First-principles data

| Compound | Symmetry | Functional | Result |
|---|---|---|---|
| rhombohedral As2 B4 N1 P1 | R3m, #160 | PBEsol | unit cell volume (hexagonal axes, 24 atoms) 268.6 Å³; volume per atom 11.19 Å³ |
| monoclinic Cr2 K1 O4 | P2$_{1}$/m, #11 | r²SCAN+U | unit cell volume 185.6 Å³; number of atoms in the cell 14 |
| monoclinic Ca(OH)$_{2}$·2H$_{2}$O | Cm, #8 | r²SCAN+rVV10 | unit cell volume (Z = 2) 175.8 Å³ |
| tetragonal Ba1 Hf1 O6 Sr1 Zr1 | P4$_{2}$/mmc, #131 | MACE-MPA-0 (machine-learned potential) | unit cell volume 296.4 Å³; number of formula units Z 2 |
| LiNbO3-type ZnSnO$_{3}$ | R3c, #161 | r²SCANh | unit cell volume (hexagonal axes) 333.9 Å³; number of atoms in the cell 30 |
| NaFe11O17 | R3m | r²SCAN+U | unit cell volume (hexagonal axes) 1089 Å³; number of atoms in the cell 87 |
| monoclinic Bi1 Cl1 O2 Zn1 | P2$_{1}$/m, #11 | r²SCAN+rVV10 | unit cell volume 177.2 Å³; number of formula units Z 2; volume per atom 17.72 Å³ |
| monoclinic ordered W$_{0.5}$Mo$_{0.5}$SeTe | C2/m, #12 | r²SCAN+D3(BJ) | unit cell volume (24 atoms) 549.7 Å³; volume per atom 22.90 Å³ |